DFT results

crystal & space group & method & absorption cross section per unit volume of a small sphere in water from 400 to 700 nm [μm²/μm³] & absorption cross section per unit volume of a small sphere in water from 700 to 1350 nm [μm²/μm³] \\
\hline
Ca2Pt3Si5 & Ibam & r2SCAN & 18 & 6.6 \\
W4B3 & C2/m & r2SCAN & 17 & 3.8 \\
LaNi3Zn9 & C2/m & r2SCAN & 15 & 5.0 \\
Sc2Ag4In & R-3m & r2SCAN & 20 & 8.1 \\
Nb5ZnSn3 & P63/mcm & r2SCAN & 15 & 5.2 \\
Sc5NS4 & I4/m & r2SCAN & 36 & 11 \\
LaAu2ZnAl2 & P-3m1 & r2SCAN & 15 & 5.0 \\
Ba2Cu4Sb3As & P-4m2 & r2SCAN & 13 & 12 \\
Ba2BiSb & Amm2 & r2SCAN+rVV10 & 9.9 & 2.4 \\
Ca2Co2Rh2IrB4 & Fmmm & r2SCAN & 18 & 5.4 \\
PuNiIr & Imma & r2SCAN & 13 & 3.3 \\
YPd4P2 & Cmmm & r2SCAN & 20 & 5.8 \\
Sr4GeP & P4/mmm & r2SCAN & 9.7 & 2.6 \\
Ta2V3Ga & R-3m & r2SCAN & 12 & 4.5 \\
MgHfZr2 & R3m & r2SCAN & 18 & 4.6 \\
CrFe4Pt & F-43m & r2SCAN & 12 & 3.7 \\
BaSrSn6 & P-6m2 & r2SCAN & 11 & 3.6 \\
LaPt2Ga3 & Cmcm & r2SCAN & 16 & 4.7 \\
Nb2Rh5Si & Pbam & r2SCAN & 6.6 & 3.1 \\
Sc3MgAl12 & P4/mmm & r2SCAN & 8.7 & 4.0 \\
ReBe22 & Fd-3m & r2SCAN & 13 & 5.0 \\
PdAuAl4 & P4/mmm & r2SCAN & 32 & 1.2 \\
Ca5ZnIn4 & P4/mmm & r2SCAN & 25 & 6.3 \\
LiPdCd2 & Fm-3m & r2SCAN & 35 & 1.4 \\
HfCu2Zn & Fm-3m & r2SCAN & 19 & 5.9 \\
LaMgPdZn2 & Imm2 & r2SCAN & 23 & 4.3 \\
CaIrGaSn & Cmc21 & r2SCAN & 20 & 5.9 \\
HfCoNiCu & Pmmm & r2SCAN & 9.2 & 2.0 \\
SrNi2Cu3 & P6/mmm & r2SCAN & 17 & 6.0 \\
Ca2Rh3PtSb4 & P-4m2 & r2SCAN & 28 & 6.9 \\
Mg4RhAu & C2/m & r2SCAN & 18 & 5.0 \\
Hf6AlP2 & P-62m & r2SCAN & 15 & 3.1 \\